compound  symmetry  functional  remark  result
Ge2SeS3  P2/c  r2SCAN+rVV10  -  total magnetic moment per formula unit 0.00 μB
Ni8Te  No. 139  r2SCAN  -  net magnetic moment 3.75 μB/formula unit
Ti13Si4B22  No. 47  PBEsol  -  magnetic moment 0.00 μB per formula unit
Cr16CoNi  C2/m  r2SCAN  doubtful; another spin order may be lower  total magnetic moment 6.57 μB per formula unit
CsAlS2  No. 15  r2SCAN  -  net moment 0.00 μB per formula unit
Cr3CoTe4Br4  P1  r2SCAN+rVV10  another spin order may be lower  total spin moment 9.0 μB per formula unit
Cu2Al  No. 63  r2SCAN  -  net moment per formula unit 0.00 μB
K3SbTe3  No. 160  r2SCAN+rVV10  -  net magnetic moment 0.00 μB per formula unit
Tl2WO6  P321  HSE06  -  net magnetic moment 0.00 μB per formula unit
RbScSnO4  No. 31  r2SCAN+rVV10  -  magnetic moment 0.00 μB/formula unit
Ta5Nb4Ni28  No. 11  r2SCAN  the magnetic order is undecided  magnetic moment 0.38 μB/formula unit
TlMoF6  No. 12  r2SCAN+U  the magnetic order is undecided  magnetic moment per formula unit 1.00 μB
CdNiO2  No. 156  LDA  another spin order may be lower  total magnetic moment 1.94 μB per formula unit
MnNiAgGe  No. 216  LDA  another spin order may be lower  total magnetic moment per formula unit 3.87 μB
LaGd2In  No. 123  HSE06  not the ground state  total spin moment 14.98 μB/formula unit
PbGe2Te3  No. 36  r2SCAN+rVV10  -  net moment per formula unit 0.00 μB
Cr3Hf2Ta2O12  No. 12  PBE  -  magnetic moment 0.00 μB/formula unit
YPt2Ge  No. 62  r2SCAN+rVV10  -  magnetic moment 0.00 μB/formula unit
H7P3O5Cl2  P1  r2SCAN+D3  -  total magnetic moment 0.00 μB/formula unit
Co7Al2  No. 164  OFR2  another spin order may be lower  net moment 10.0 μB per formula unit
Ca2CoTiO6  No. 14  r2SCAN+U  -  total magnetic moment 0.00 μB per formula unit
AlCoRhNi  No. 47  HSE06  doubtful: it relaxed to a cell whose proportions differ from the given one's by over 8%; another spin order may be lower  total spin moment 2.89 μB/formula unit
TiYAl2O6  No. 123  revPBE  another spin order may be lower  net magnetic moment 1.0 μB per formula unit
La3MnGa5O14  P321  r2SCAN+U  -  magnetic moment 0.00 μB per formula unit